Calculations on In₆Mg₂Sn (space group P1̄, No. 2) with r2SCAN yield an electron occupation of the 5s subshell per indium atom of 1.3, a normalized first moment of the occupied In 5s projected density of states about E_F of -5.10 eV, an electron occupation of the 5p subshell per indium atom of 2.1, a normalized first moment of the occupied In 5p projected density of states about E_F of -3.23 eV, an electron occupation of the 5s subshell per tin atom of 1.6 and a normalized first moment of the occupied Sn 5s projected density of states about E_F of -6.89 eV.
Calculations on Co₂LiO₄ (space group P2/m, No. 10) with r2SCAN+U yield an electron occupation of the 3d subshell per cobalt atom of 7.0, a band center ε_3d − E_VBM of occupied Co states of -2.91 eV, an electron occupation of the 2p subshell per oxygen atom of 4.9 and a band center ε_2p − E_VBM of occupied O states of -3.28 eV.
Calculations on MgAg3Al2 (space group P4/mmm) with r2SCAN yield an electron occupation of the 4d subshell per silver atom of 9.8, a normalized first moment of the occupied Ag 4d projected density of states about E_F of -6.14 eV, an electron occupation of the 3p subshell per aluminum atom of 2.6 and a normalized first moment of the occupied Al 3p projected density of states about E_F of -4.22 eV.
Calculations on AgRb₃Se₂ (space group R3̄c, No. 167) with r2SCAN+rVV10 yield an electron occupation of the 4p subshell per rubidium atom of 6.0, a band center ε_4p − E_VBM of occupied Rb states of -10.59 eV, an electron occupation of the 4d subshell per silver atom of 9.8, a band center ε_4d − E_VBM of occupied Ag states of -3.28 eV, an electron occupation of the 4p subshell per selenium atom of 5.2 and a band center ε_4p − E_VBM of occupied Se states of -0.68 eV.
With r2SCAN, we obtain for Ge₆Hf₅Sc₅ (space group Amm2, No. 38) an electron occupation of the 4p subshell per germanium atom of 3.2 and a normalized first moment of the occupied Ge 4p projected density of states about E_F of -2.96 eV.
Calculations on BaLaMnO₆Sn (space group Cm, No. 8) with r2SCAN+U yield an electron occupation of the 3d subshell per manganese atom of 4.9, a band center ε_3d − E_VBM of occupied Mn states of -3.89 eV, an electron occupation of the 5s subshell per tin atom of 0.6, a band center ε_5s − E_VBM of occupied Sn states of -7.57 eV, an electron occupation of the 5p subshell per tin atom of 0.9 and a band center ε_5p − E_VBM of occupied Sn states of -4.94 eV.
With r2SCAN+rVV10, we obtain for Cl₄H₁₃N₅O₂RuZn (space group Cmc2₁, No. 36) an electron occupation of the 3d subshell per zinc atom of 10, a band center ε_3d − E_VBM of occupied Zn states of -5.11 eV, an electron occupation of the 4d subshell per ruthenium atom of 6.2, a band center ε_4d − E_VBM of occupied Ru states of -1.98 eV, an electron occupation of the 2p subshell per oxygen atom of 4.4 and a band center ε_2p − E_VBM of occupied O states of -4.27 eV.
Calculations on TlPbI3 (space group Cmcm) with r2SCAN+rVV10 yield an electron occupation of the 6s subshell per thallium atom of 2.0, a band center ε_6s − E_VBM of occupied Tl states of -4.00 eV, an electron occupation of the 6p subshell per thallium atom of 0.9, an electron occupation of the 6s subshell per lead atom of 2.0, a band center ε_6s − E_VBM of occupied Pb states of -6.91 eV and an electron occupation of the 6p subshell per lead atom of 1.6.
Calculations on KSrBeCl5 (space group C2/c) with r2SCAN+rVV10 yield an electron occupation of the 3p subshell per potassium atom of 6.0, a band center ε_3p − E_VBM of occupied K states of -11.13 eV, an electron occupation of the 3p subshell per chlorine atom of 5.6 and a band center ε_3p − E_VBM of occupied Cl states of -1.08 eV.
Calculations on Cs3La3UTe8 (space group R-3m) with r2SCAN+rVV10 yield an electron occupation of the 5f subshell per uranium atom of 2.9, a band center ε_5f − E_VBM of occupied U states of -0.57 eV, an electron occupation of the 5s subshell per tellurium atom of 1.7, a band center ε_5s − E_VBM of occupied Te states of -10.12 eV, an electron occupation of the 5p subshell per tellurium atom of 4.7 and a band center ε_5p − E_VBM of occupied Te states of -1.63 eV.
With r2SCAN, we obtain for AuMg₄Sn₃ (space group P4/mmm, No. 123) an electron occupation of the 5d subshell per gold atom of 9.8, a normalized first moment of the occupied Au 5d projected density of states about E_F of -5.06 eV, an electron occupation of the 5s subshell per tin atom of 1.7, a normalized first moment of the occupied Sn 5s projected density of states about E_F of -7.19 eV, an electron occupation of the 5p subshell per tin atom of 3.3 and a normalized first moment of the occupied Sn 5p projected density of states about E_F of -3.10 eV.
With r2SCAN, we obtain for Sr2PdGa3Al4 (space group P-4m2) an electron occupation of the 4d subshell per palladium atom of 9.4, a normalized first moment of the occupied Pd 4d projected density of states about E_F of -3.40 eV, an electron occupation of the 4s subshell per gallium atom of 1.1, a normalized first moment of the occupied Ga 4s projected density of states about E_F of -6.78 eV, an electron occupation of the 4p subshell per gallium atom of 2.6 and a normalized first moment of the occupied Ga 4p projected density of states about E_F of -2.90 eV.